NbRhAuZn [P4mm, no. 99] by r2SCAN → plasma frequency 5.21 eV, rms Fermi velocity 6.31 ×10⁵ m/s, resistivity times mean free path 12.0 ×10⁻¹⁶ Ω m², lowest plasma frequency 4.55 eV, highest plasma frequency 5.51 eV, resistivity times mean free path along best axis 10.1 ×10⁻¹⁶ Ω m²
CsCuS [Cmcm, no. 63], ε_[010] = +1.2%, uniaxial by r2SCAN → longest distance from S to its first shell of neighbours 2.148 Å, mean transverse strain -0.412 %
Hg3STe2 [P1] by PBEsol → volume 27.9 Å³/atom
Ga-1212 (Sr2PrCu2GaO7), (310)-oriented surface, outermost layer Cu, subsurface Cu and Sr by r2SCAN → work function 4.29 eV
ZrSnS3 [Pnma] by r2SCAN+rVV10 → electron effective mass 0.85 m_e
Sr2ZnSeO6 [R-3, no. 148] by r2SCAN → formation energy -2.00 eV/atom
BaFe4O7 [P63/m, no. 176], (10-11)-oriented surface, outermost layer half a plane of O, subsurface Ba (out of BaO2), 2 O (out of BaO2), Fe, Fe, O, half a plane of O and Fe, from the bulk band edges by r2SCAN+U → surface ionization energy 5.78 eV
SrAg2SiS4 [I222, no. 23], silver vacancy by DD-RSH-CAM → transition level above valence band (0/-1) 0.04 eV, transition level below conduction band (0/-1) 2.22 eV
Y2ZrPd5Al2 [P4/mbm, no. 127] by r2SCAN → permittivity at 633 nm (ε1) -4.8, permittivity at 633 nm (ε2) 11
HfRe [Pm-3m] by PBEsol → elastic constant C44 82.64 GPa, Drude plasma energy (mean over directions) 7.771 eV, resistivity times mean free path, ρλ (mean over directions) 6.898 10⁻¹⁶ Ω m², Poisson's ratio (Hill average) 0.327, longitudinal speed of sound in a polycrystal 4.361 km/s, transverse speed of sound in a polycrystal 2.210 km/s
CuGa3As2Se2 [P-4m2], C on As's site, in the growth that favours it most by r2SCAN with HSE06 band edges → formation energy with Fermi level at valence band top (charge 0) 2.16 eV, formation energy with Fermi level at valence band top (charge -1) 2.21 eV
ZnInSnSe4 [Imma, no. 74] by r2SCAN+rVV10 → states at Fermi level with spin-orbit coupling 0.28 per eV per atom
wurtzite-derived Mg2SbN3 by r2SCAN → isochoric specific heat at 298 K 0.507 J/(g K)
Mg4VO5 [I4/m, no. 87] by r2SCAN → density 4.01 g/cm³, energy above competing phases 24 meV/atom, cohesive energy 5.38 eV/atom
Li5Fe3O8 [C2/m, no. 12], double counting: following, bands: pbesol, kelvin: 600 by PBEsol+DMFT at 600 K → magnetic ions' share of the states at the poorer edge of the gap by DMFT, taken as 0 if there is no gap or a wide band sets it 27 %
Sb2AsSe [Cm, no. 8] by r2SCAN+rVV10 → interband ε2 (0.5 eV) 43, interband ε2 (0.75 eV) 42, interband ε2 (1 eV) 37, interband ε2 (1.25 eV) 39, interband ε2 (1.5 eV) 32, interband ε2 (2 eV) 29
palmierite-type Ba3P2O8 (0001) covered by rhombohedral SrCN2 (01-12) by r2SCAN+rVV10 with HSE06 band edges → valence offset (film less substrate) 1.47 eV, conduction offset (film less substrate) -1.18 eV
Ca2SbAs2 [P4/mbm, no. 127] by r2SCAN+rVV10 → mean Bader basin volume (Ca) 14.0 Å³, mean Bader basin volume (Sb) 31.9 Å³, mean Bader basin volume (As) 31.4 Å³
RbIrS2 [R-3m, no. 166] by LDA → computed smallest direct gap 1.199 eV
Zr4AuGaC2 [P-6m2, no. 187] by r2SCAN → volume 17.0 Å³/atom
B5NPSb3 [Cm] by r2SCAN → mean distance from the B site to its first shell of neighbours 2.060 Å
Sc3AsTe3 [P21/m, no. 11], (001)-oriented surface by r2SCAN+rVV10 → surface energy 0.39 J/m2
BeCd5S4Te2 [P3m1] by BEEF-vdW → shear modulus (Hill average) 15.32 GPa, Young's modulus (Hill average) 41.35 GPa, elastic constant C11 65.05 GPa, elastic constant C12 35.56 GPa, elastic constant C13 31.38 GPa, elastic constant C33 88.77 GPa
FeZr2S4 [Cm] by r2SCAN → mean spins with what they induce (Fe) 2 μB
Zn2ScSbO6 [R3, no. 146], electrons by HSE06 with spin–orbit coupling → Seebeck coefficient at 600 K (doping 1e+18 per cm³) -446 μV/K, Seebeck coefficient at 600 K (doping 1e+19 per cm³) -253 μV/K, Seebeck coefficient at 600 K (doping 1e+20 per cm³) -93 μV/K
ScZr2Ni2 [C2/m, no. 12] by r2SCAN → electrons per atom (filled shells, Sc 3d) 1.8, band centre from the Fermi level (filled shells, Sc 3d) -1.47 eV, electrons per atom (filled shells, Zr 4d) 3.2, band centre from the Fermi level (filled shells, Zr 4d) -1.97 eV, electrons per atom (filled shells, Ni 3d) 8.8, band centre from the Fermi level (filled shells, Ni 3d) -2.40 eV
NaLi2PdCl6 [P1, no. 1] by HSE06 → sizes of the largest moments within atomic spheres (Pd) 0.56 μB, sizes of the largest moments within atomic spheres (Cl) 0.15 μB
Sc2NbO5 [P21/c] by r2SCAN → formation energy -3.41 eV/atom
Cd2P2O7 [P-1] by r2SCAN → elastic constant (C24) -22.7 GPa, elastic constant (C25) -5.3 GPa, elastic constant (C26) -14.4 GPa, elastic constant (C34) -22.9 GPa, elastic constant (C35) 2.0 GPa, elastic constant (C36) -13.9 GPa
potassium bromate [R3m, no. 160] by HSE06 → computed least direct gap 5.19 eV
RhIrZn2 [Cm] by r2SCAN (remark: metallic, and in good metals electrons carry most of the heat) → bulk over shear modulus 2.59, longitudinal sound speed 4.86 km/s, transverse sound speed 2.45 km/s, mean sound speed 2.75 km/s, Debye temperature 342 K, minimum lattice thermal conductivity 0.95 W/(m K)
Bi12SnO20 [I23], O vacancy, site 8c at 0.19 0.19 0.19, in the growth that favours it most by r2SCAN with HSE06 band edges (remark: further charges may be stable) → formation energy with Fermi level at valence band top (charge +2) -3.15 eV, formation energy with Fermi level at valence band top (charge +1) -0.47 eV, formation energy with Fermi level at valence band top (charge 0) 1.76 eV